Calculated properties

1. LaRh4B (space group P6/mmm): r2SCAN E_above_hull 45 meV per atom, cohesive energy 5.88 eV per atom, density of states at the Fermi energy 0.99 per eV per atom, bare linear specific-heat coefficient γ_b 14.04 mJ/(mol K²), D_calc 9.95 g cm⁻³
2. Fe2ZrGe (space group Fm-3m): r2SCAN E_above_hull 348 meV per atom, cohesive energy 4.84 eV per atom, density of states at the Fermi energy 0.69 per eV per atom, bare linear specific-heat coefficient γ_b 6.48 mJ/(mol K²), D_calc 8.08 g cm⁻³
3. Ca2AgNiN2 (space group Pmmm): r2SCAN E_above_hull 127 meV per atom, cohesive energy 4.13 eV per atom, density of states at the Fermi energy 0.21 per eV per atom, bare linear specific-heat coefficient γ_b 2.94 mJ/(mol K²), D_calc 4.76 g cm⁻³
4. Li18ZnNi3Mn4(CO3)8F18 (space group P-1): r2SCAN, harmonic, at constant volume harmonic vibrational heat capacity at 298 K calculated with r2SCAN 1322 J/(mol K)
5. Y8PtIn2 (space group C2/m): r2SCAN E_above_hull 88 meV per atom, cohesive energy 4.42 eV per atom, density of states at the Fermi energy 0.86 per eV per atom, bare linear specific-heat coefficient γ_b 22.3 mJ/(mol K²), D_calc 5.96 g cm⁻³, spin-orbit-corrected formation energy per atom -0.473 eV per atom
6. ordered PdS0.5Se0.5 (space group P-4m2): r2SCAN lowest optical phonon frequency at Γ (imaginary shown as negative) 99.15 cm⁻¹, average linear thermal expansion coefficient at 300 K 4.953 ppm/°C, average Grüneisen parameter at 300 K 0.732, C_P(T = 300 K) 45.94 J/(mol K), standard entropy at 298.15 K 63.52 J/(mol K)
7. Cr2Al (space group I4/mmm): r2SCAN cohesive energy 3.67 eV per atom, density of states at the Fermi energy 0.09 per eV per atom, bare linear specific-heat coefficient γ_b 0.66 mJ/(mol K²), D_calc 5.42 g cm⁻³; vs expt.: density = 5.633 g/cm³ (X-ray)
8. Au5Ga4 (space group I4/m): r2SCAN E_above_hull 115 meV per atom, cohesive energy 3.25 eV per atom, density of states at the Fermi energy 0.32 per eV per atom, bare linear specific-heat coefficient γ_b 6.93 mJ/(mol K²), D_calc 11.38 g cm⁻³, spin-orbit-corrected formation energy per atom -0.097 eV per atom
9. Sr2La4P3O2 (space group I4/mmm): r2SCAN+rVV10 E_above_hull 77 meV per atom, cohesive energy 5.42 eV per atom, density of states at the Fermi energy 0.19 per eV per atom, bare linear specific-heat coefficient γ_b 5.1 mJ/(mol K²), D_calc 5.18 g cm⁻³
10. Na4WO5 (space group P-1): r2SCAN vib. entropy (50 K) 14 J/(mol K), vib. entropy (100 K) 50 J/(mol K), vib. entropy (200 K) 136 J/(mol K), vib. entropy (298 K) 208 J/(mol K), vib. entropy (600 K) 361 J/(mol K), vib. entropy (1000 K) 483 J/(mol K)
11. TaIrPtNi (space group I-4m2): PBEsol+DMFT Sommerfeld coefficient γ 8.508 mJ/(mol K²)
12. Pd2Au (space group C2/c): PBEsol+DMFT Sommerfeld coefficient γ 12.297 mJ/(mol K²)